Calculated properties

Calculations on AuSc2Mg in P4/mmm, no. 123 with r2SCAN yield a basal-plane ρλ of 10.51 10⁻¹⁶ Ω m² and a c-axis resistivity–mean free path product of 21.39 10⁻¹⁶ Ω m².